Simulation summary

[r²SCAN] O as an interstitial at the interface of NiSi2(001) on Si(001), 1.69×10¹⁴ per cm² (remark: a lone dopant may differ; an idealized interface; this method failed its lab check): segregation energy (from the interior of Si) = -0.23 eV, segregation energy (from the interior of NiSi2) = -1.67 eV, partition energy (inside NiSi2 less inside Si) = 1.44 eV, shift of the electron barrier (doped less clean) = 0.03 eV